Calculated properties

formula, space group, functional, remark, result
orthorhombic AgInSe2, -, HSE06 + SOC, -, undoped Seebeck coefficient with scattering by density of states (600 K) -832 μV/K; undoped Seebeck coefficient with scattering by density of states (900 K) -548 μV/K
CuAuTeSe3, "P2_1/m, no. 11", HSE06 + SOC, -, undoped Seebeck coefficient with scattering by density of states (300 K) -179 μV/K; undoped Seebeck coefficient with scattering by density of states (600 K) -134 μV/K; undoped Seebeck coefficient with scattering by density of states (900 K) -126 μV/K
Pt2TeSe3, C2/m, r²SCAN + SOC, "The undoped crystal's own electrons and holes change the coefficient by 10 μV/K or more up to 10²⁰ per cm³ at 300 K, up to 10²⁰ at 600 K and up to 10²¹ at 900 K, and the second set's often at heavier doping and lower temperature too. Those values, of which some even have their sign reversed, hang on the gap, and on giving electrons and holes the same relaxation time. r2SCAN usually makes a gap too narrow. HSE06 gives these bands a gap of 0.30 eV", undoped Seebeck coefficient with scattering by density of states (300 K) -155 μV/K; undoped Seebeck coefficient with scattering by density of states (600 K) -98 μV/K; undoped Seebeck coefficient with scattering by density of states (900 K) -75 μV/K
Dy2O2Te, "I4/mmm, no. 139", r²SCAN + SOC, -, undoped Seebeck coefficient with scattering by density of states (900 K) 318 μV/K
BiZnInS4, "Imma, no. 74", HSE06 + SOC, -, undoped Seebeck coefficient with scattering by density of states (900 K) -654 μV/K
Hg5Te4Se, R3m, r²SCAN + SOC, "The undoped crystal's own electrons and holes change the coefficient by 10 μV/K or more up to 10¹⁹ per cm³ at 300 K, up to 10²⁰ at 600 K and up to 10²⁰ at 900 K, and the second set's often at heavier doping and lower temperature too. Those values, of which some even have their sign reversed, hang on the overlap, and on giving electrons and holes the same relaxation time. r2SCAN can close a real gap. HSE06 gives these bands no gap", undoped Seebeck coefficient with scattering by density of states (600 K) -61 μV/K; undoped Seebeck coefficient with scattering by density of states (900 K) -82 μV/K
In7AlAs8, "F-43m, no. 216", r²SCAN + SOC, "The undoped crystal's own electrons and holes change the coefficient by 10 μV/K or more up to 10¹⁸ per cm³ at 600 K and up to 10¹⁹ at 900 K, and the second set's often at heavier doping and lower temperature too. Those values, of which some even have their sign reversed, hang on the gap, and on giving electrons and holes the same relaxation time. r2SCAN usually makes a gap too narrow. HSE06 gives these bands a gap of 0.63 eV", undoped Seebeck coefficient with scattering by density of states (300 K) -480 μV/K; undoped Seebeck coefficient with scattering by density of states (600 K) -214 μV/K; undoped Seebeck coefficient with scattering by density of states (900 K) -136 μV/K
Cs7Au5O2, "Immm, no. 71", HSE06 + SOC, -, undoped Seebeck coefficient with scattering by density of states (900 K) -956 μV/K
LiYSe2, "R-3m, no. 166", r²SCAN + SOC, -, undoped Seebeck coefficient with scattering by density of states (900 K) -426 μV/K
SnO, "Cmce, no. 64", r²SCAN + SOC, -, undoped Seebeck coefficient with scattering by density of states (900 K) -800 μV/K
KHgSb, "P6_3/mmc, no. 194", r²SCAN + SOC, "The undoped crystal's own electrons and holes change the coefficient by 10 μV/K or more up to 10¹⁸ per cm³ at 300 K, up to 10²⁰ at 600 K and up to 10²⁰ at 900 K, and the second set's often at heavier doping and lower temperature too. Those values, of which some even have their sign reversed, hang on the gap, and on giving electrons and holes the same relaxation time. r2SCAN usually makes a gap too narrow. HSE06 gives these bands a gap of 0.29 eV", undoped Seebeck coefficient with scattering by density of states (300 K) -312 μV/K; undoped Seebeck coefficient with scattering by density of states (600 K) -193 μV/K; undoped Seebeck coefficient with scattering by density of states (900 K) -155 μV/K
Tl6TeO12, R-3, r²SCAN + SOC, "The undoped crystal's own electrons and holes change the coefficient by 10 μV/K or more up to 10²⁰ per cm³ at 300 K, up to 10²¹ at 600 K and up to 10²¹ at 900 K, and the second set's often at heavier doping and lower temperature too. Those values, of which some even have their sign reversed, hang on the gap, and on giving electrons and holes the same relaxation time. r2SCAN usually makes a gap too narrow. HSE06 gives these bands a gap of 0.81 eV; The holes are so heavy that they may hop rather than move in bands, which the calculation assumes", undoped Seebeck coefficient with scattering by density of states (300 K) -104 μV/K; undoped Seebeck coefficient with scattering by density of states (600 K) -71 μV/K; undoped Seebeck coefficient with scattering by density of states (900 K) -58 μV/K